rhombohedral TiGeO3 in R-3, no. 148; r²SCAN+rVV10; unit-cell volume (hexagonal axes, Z = 6): 413.7 Å³; volume per atom: 13.79 Å³
orthorhombic AgSe2NbO7 in Cmcm, no. 63; MACE-MPA-0+D3(BJ) (machine-learned potential); unit-cell volume: 630.1 Å³; number of atoms in the cell: 44; volume per atom: 14.32 Å³
orthorhombic Zr4Fe3Rh in Pmmm, no. 47; DFT (r2SCAN); unit-cell volume: 134.7 Å³; number of formula units Z: 1; volume per atom: 16.84 Å³
trigonal BeZnSe2 in P3m1, no. 156; revPBE; unit-cell volume (4 atoms): 85.76 Å³
tetragonal PdVTe in I-4m2, no. 119; DFT (r2SCAN); unit-cell volume (6 atoms): 127.1 Å³
monoclinic AuCuSi4Sn4 in C2, no. 5; MACE-MPA-0 (machine-learned potential); unit-cell volume (Z = 2): 417.0 Å³; volume per atom: 20.85 Å³
monoclinic In3GaS4 in Pm, no. 6; PBE+D3(BJ); unit-cell volume: 199.1 Å³; number of formula units Z: 1
wurtzite magnesium telluride in P63mc, no. 186; PBE+D3(BJ); unit-cell volume (Z = 2): 132.7 Å³
orthorhombic TiC2O6 in C222, no. 21; DFT (PBEsol); unit-cell volume (18 atoms): 204.4 Å³
SnSiO4 in I-4; PET-MAD-S 1.6 (machine-learned potential); unit-cell volume (12 atoms): 217.3 Å³; volume per atom: 18.11 Å³
monoclinic NaLiY2Te4 in Cm, no. 8; DFT (PBEsol); unit-cell volume: 461.1 Å³; number of formula units Z: 2
tetragonal Pt5Cu4Al in P4/mmm, no. 123; DFT (r2SCAN); unit-cell volume (10 atoms): 135.2 Å³; volume per atom: 13.52 Å³